Calculated properties

Calculations on La4Bi2SbP (P2/m) with r²SCAN+rVV10 yield an elastic constant C44 of 49.0 GPa, an elastic constant C55 of 49.1 GPa, an elastic constant C66 of 35.5 GPa, an elastic constant C15 of -18.2 GPa, an elastic constant C25 of 18.2 GPa and an elastic constant C35 of 0.2 GPa.
With r²SCAN+U and HSE06, we obtain for strontium nickel fluoride (SrNiF4) (Cmc21) an elastic constant C11 of 194 GPa, an elastic constant C12 of 45.8 GPa, an elastic constant C13 of 70.1 GPa, an elastic constant C22 of 94.2 GPa, an elastic constant C23 of 50.1 GPa and an elastic constant C33 of 108 GPa.
Calculations on ScNiIn5 intermetallic (P4/mmm) with DFT (r2SCAN) yield an elastic constant C11 of 128 GPa, an elastic constant C12 of 38.0 GPa, an elastic constant C13 of 55.4 GPa, an elastic constant C33 of 117 GPa, an elastic constant C44 of 13.8 GPa and an elastic constant C66 of 35.9 GPa.
Calculations on Zr2MoPd (P4/mmm) with DFT (r2SCAN) yield an elastic constant C11 of 246 GPa, an elastic constant C12 of 116 GPa, an elastic constant C13 of 101 GPa, an elastic constant C33 of 230 GPa, an elastic constant C44 of 34.6 GPa and an elastic constant C66 of 36.6 GPa.
With DFT (r2SCAN), we obtain for Sr3Ir4Ga2 intermetallic (C2/m) an elastic constant C46 of 7.2 GPa.
Calculations on CsAsF6 (R-3) with DFT (r2SCAN) yield an elastic constant C15 of -0.7 GPa.
With r²SCAN+rVV10, we obtain for Sc(ClO4)2(OH)·H2O (P21/c) an elastic constant C44 of 15.4 GPa, an elastic constant C55 of 15.8 GPa, an elastic constant C66 of 13.6 GPa, an elastic constant C15 of -1.4 GPa, an elastic constant C25 of 0.1 GPa and an elastic constant C35 of -2.5 GPa.
With DFT (r2SCAN), we obtain for CaPdIn intermetallic (Pnma) an elastic constant C44 of 41.0 GPa, an elastic constant C55 of 22.7 GPa and an elastic constant C66 of 27.5 GPa.
With DFT (r2SCAN), we obtain for Ba2PdCu3 intermetallic (Fmmm) an elastic constant C11 of 83.4 GPa, an elastic constant C12 of 31.6 GPa, an elastic constant C13 of 41.6 GPa, an elastic constant C22 of 65.4 GPa, an elastic constant C23 of 31.3 GPa and an elastic constant C33 of 83.5 GPa.
Calculations on Rb2Mn2(SO4)3 (P213) with r²SCAN+U yield an elastic constant C11 of 94.6 GPa, an elastic constant C12 of 28.1 GPa and an elastic constant C44 of 26.7 GPa.
With r²SCAN+U and HSE06, we obtain for CuCoTeO6 (Pc) an elastic constant C11 of 254 GPa, an elastic constant C12 of 178 GPa, an elastic constant C13 of 123 GPa, an elastic constant C22 of 259 GPa, an elastic constant C23 of 130 GPa and an elastic constant C33 of 457 GPa.
With DFT (r2SCAN), we obtain for Zr3PdPt2ZnAl2 (Amm2) an elastic constant C44 of 68.4 GPa, an elastic constant C55 of 89.9 GPa and an elastic constant C66 of 87.5 GPa.